Simulation summary

| compound | space group | functional | result |
|---|---|---|---|
| Zn3Cd5S8 | Cm | DFT-PBEsol | density 4.665 g/cm³; mean distance to the nearest neighbour 2.400 Å; lattice constant a 27.06 Å; lattice constant b 3.975 Å; lattice constant c 6.941 Å; β of the conventional cell 104.6 ° |
| Zn15Pd2Mg2 | R-3m, no. 166 | DFT-r2SCAN | states at the Fermi level per eV per atom of its element (Pd 4d) 0.12; states at the Fermi level per eV per atom of its element (Zn 3d) 0.006 |